Simulation summary

γ′-V2O5 (space group Pnma), temperature: 300
functional: Boltzmann equation in r2SCAN+rVV10
isotropic average of the lattice thermal conductivity tensor at 300 K (Boltzmann transport, r2SCAN meta-GGA): 2.36 W m-1 K-1
lattice thermal conductivity along the least conductive direction at 300 K (BTE, r2SCAN): 1.64 W m-1 K-1
max-to-min anisotropy ratio of the phonon thermal conductivity at 300 K from r²SCAN BTE calculations: 2.16
⟨Γ/ω⟩ (phonon BTE, r2SCAN, 300 K): 4.50 %
relative coherence contribution to the lattice thermal conductivity at 300 K (BTE, r2SCAN): 29.00 %
experiment: V2O5 (Pmmn): thermal conductivity 4.4 W/(m K) (298 K)

Bi2O5Sr2 (space group Pnma, orthorhombic), temperature: 300
functional: Boltzmann equation in r2SCAN
isotropic average of the lattice thermal conductivity tensor at 300 K (Boltzmann transport, r2SCAN meta-GGA): 2.98 W m-1 K-1
lattice thermal conductivity along the least conductive direction at 300 K (BTE, r2SCAN): 1.77 W m-1 K-1
max-to-min anisotropy ratio of the phonon thermal conductivity at 300 K from r²SCAN BTE calculations: 2.22
mean relative phonon linewidth at 300 K (r2SCAN): 3.0 %
relative coherence contribution to the lattice thermal conductivity at 300 K (r2SCAN): 9.00 %

pyrite-type CdSe2, temperature: 300
functional: Boltzmann equation in r2SCAN+rVV10
isotropic average of the lattice thermal conductivity tensor at 300 K (Boltzmann transport, r2SCAN meta-GGA): 1.70 W m-1 K-1
lattice thermal conductivity along the least conductive direction at 300 K (BTE, r2SCAN): 1.70 W m-1 K-1
max-to-min anisotropy ratio of the phonon thermal conductivity at 300 K from r²SCAN BTE calculations: 1.00
⟨Γ/ω⟩ (phonon BTE, r2SCAN, 300 K): 4.52 %
relative coherence contribution to the lattice thermal conductivity at 300 K (BTE, r2SCAN): 13.16 %

HfS3 (space group P21/m, monoclinic), temperature: 300
functional: Boltzmann equation in r2SCAN+rVV10
isotropic average of the lattice thermal conductivity tensor at 300 K (Boltzmann transport, r2SCAN meta-GGA): 12.57 W m-1 K-1
lowest directional κ_L at 300 K (r2SCAN+vdW): 1.60 W m-1 K-1
max-to-min anisotropy ratio of the phonon thermal conductivity at 300 K from r²SCAN BTE calculations: 15.46
average frequency-normalised phonon broadening at 300 K from r2SCAN including dispersion interactions: 1.2 %
relative coherence contribution to the lattice thermal conductivity at 300 K (BTE, r2SCAN): 1.00 %

perovskite GdInO3, temperature: 300
functional: Boltzmann equation in r2SCAN
remark: without scattering by spins
isotropic average of the lattice thermal conductivity tensor at 300 K (Boltzmann transport, r2SCAN meta-GGA): 1.75 W m-1 K-1
lattice thermal conductivity along the least conductive direction at 300 K (BTE, r2SCAN): 1.62 W m-1 K-1
max-to-min anisotropy ratio of the phonon thermal conductivity at 300 K from r²SCAN BTE calculations: 1.17

N2WZn (space group P63mc, hexagonal), temperature: 300
functional: Boltzmann equation in r2SCAN
isotropic average of the lattice thermal conductivity tensor at 300 K (Boltzmann transport, r2SCAN meta-GGA): 21.23 W m-1 K-1
smallest principal value of the lattice thermal conductivity tensor at 300 K calculated with the r²SCAN functional: 11.76 W m-1 K-1
r2SCAN anisotropy ratio (max/min) of the lattice thermal conductivity κ_L at 300 K: 2.2
mean relative phonon linewidth at 300 K (r2SCAN): 1.5 %
relative coherence contribution to the lattice thermal conductivity at 300 K (BTE, r2SCAN): 0.52 %

AlNbO6Sr2 (space group Fm-3m, cubic), temperature: 300
functional: Boltzmann equation in r2SCAN
isotropic average of the lattice thermal conductivity tensor at 300 K (Boltzmann transport, r2SCAN meta-GGA): 8.83 W m-1 K-1
smallest principal value of the lattice thermal conductivity tensor at 300 K calculated with the r²SCAN functional: 8.80 W m-1 K-1
max-to-min anisotropy ratio of the phonon thermal conductivity at 300 K from r²SCAN BTE calculations: 1.00
⟨Γ/ω⟩ (phonon BTE, r2SCAN, 300 K): 2.10 %
relative coherence contribution to the lattice thermal conductivity at 300 K (BTE, r2SCAN): 8.77 %

Ge3P5 (space group C2/m, monoclinic), temperature: 300
functional: Boltzmann equation in r2SCAN
remark: relaxed again to a c axis 6% shorter than its try's
isotropic average of the lattice thermal conductivity tensor at 300 K (Boltzmann transport, r2SCAN meta-GGA): 20.75 W m-1 K-1
smallest principal value of the lattice thermal conductivity tensor at 300 K calculated with the r²SCAN functional: 2.64 W m-1 K-1
r2SCAN anisotropy ratio (max/min) of the lattice thermal conductivity κ_L at 300 K: 17.9
mean relative phonon linewidth at 300 K (r2SCAN): 0.4 %
relative coherence contribution to the lattice thermal conductivity at 300 K (BTE, r2SCAN): 0.32 %

Mg3SeTe2 (space group Cmc21, orthorhombic), temperature: 300
functional: Boltzmann equation in r2SCAN+rVV10
isotropic average of the lattice thermal conductivity tensor at 300 K (Boltzmann transport, r2SCAN meta-GGA): 7.68 W m-1 K-1
lattice thermal conductivity along the least conductive direction at 300 K (BTE, r2SCAN): 6.96 W m-1 K-1
max-to-min anisotropy ratio of the phonon thermal conductivity at 300 K from r²SCAN BTE calculations: 1.26
⟨Γ/ω⟩ (phonon BTE, r2SCAN, 300 K): 0.83 %
relative coherence contribution to the lattice thermal conductivity at 300 K (BTE, r2SCAN): 1.05 %

BiGeTe3 (space group R-3, rhombohedral), temperature: 300
functional: Boltzmann equation in r2SCAN+rVV10
isotropic average of the lattice thermal conductivity tensor at 300 K (Boltzmann transport, r2SCAN meta-GGA): 2.06 W m-1 K-1
lattice thermal conductivity along the least conductive direction at 300 K (BTE, r2SCAN): 0.84 W m-1 K-1
max-to-min anisotropy ratio of the phonon thermal conductivity at 300 K from r²SCAN BTE calculations: 3.17
⟨Γ/ω⟩ (phonon BTE, r2SCAN, 300 K): 1.47 %
relative coherence contribution to the lattice thermal conductivity at 300 K (BTE, r2SCAN): 3.85 %

Al2O5Sn (space group Pbam, orthorhombic), temperature: 300, grain: 20
functional: Boltzmann equation in r2SCAN
isotropic average of the lattice thermal conductivity tensor at 300 K (Boltzmann transport, r2SCAN meta-GGA): 19.90 W m-1 K-1
lattice thermal conductivity along the least conductive direction at 300 K (BTE, r2SCAN): 12.81 W m-1 K-1
max-to-min anisotropy ratio of the phonon thermal conductivity at 300 K from r²SCAN BTE calculations: 2.57
⟨Γ/ω⟩ (phonon BTE, r2SCAN, 300 K): 1.05 %
relative coherence contribution to the lattice thermal conductivity at 300 K (BTE, r2SCAN): 1.53 %
average lattice thermal conductivity at 300 K for a grain size of 20 nm (r2SCAN): 6.8 W m-1 K-1

S4SiSr2 (space group P21, monoclinic), temperature: 300
functional: Boltzmann equation in r2SCAN+rVV10
isotropic average of the lattice thermal conductivity tensor at 300 K (Boltzmann transport, r2SCAN meta-GGA): 0.66 W m-1 K-1
lattice thermal conductivity along the least conductive direction at 300 K (BTE, r2SCAN): 0.52 W m-1 K-1
max-to-min anisotropy ratio of the phonon thermal conductivity at 300 K from r²SCAN BTE calculations: 1.50
⟨Γ/ω⟩ (phonon BTE, r2SCAN, 300 K): 6.95 %
relative coherence contribution to the lattice thermal conductivity at 300 K (BTE, r2SCAN): 32.04 %

ZrMo2O8 (space group C2/c), temperature: 300
functional: Boltzmann equation in r2SCAN+rVV10
isotropic average of the lattice thermal conductivity tensor at 300 K (Boltzmann transport, r2SCAN meta-GGA): 6.15 W m-1 K-1
lowest directional κ_L at 300 K (r2SCAN+vdW): 2.09 W m-1 K-1
max-to-min anisotropy ratio of the phonon thermal conductivity at 300 K from r²SCAN BTE calculations: 4.27
average frequency-normalised phonon broadening at 300 K from r2SCAN including dispersion interactions: 1.8 %
relative coherence contribution to the lattice thermal conductivity at 300 K (BTE, r2SCAN): 6.00 %

Ge3O8Si (space group C2/m, monoclinic), temperature: 300
functional: Boltzmann equation in r2SCAN
isotropic average of the lattice thermal conductivity tensor at 300 K (Boltzmann transport, r2SCAN meta-GGA): 36.01 W m-1 K-1
smallest principal value of the lattice thermal conductivity tensor at 300 K calculated with the r²SCAN functional: 29.7 W m-1 K-1
max-to-min anisotropy ratio of the phonon thermal conductivity at 300 K from r²SCAN BTE calculations: 1.49
⟨Γ/ω⟩ (phonon BTE, r2SCAN, 300 K): 0.81 %
relative coherence contribution to the lattice thermal conductivity at 300 K (BTE, r2SCAN): 1.19 %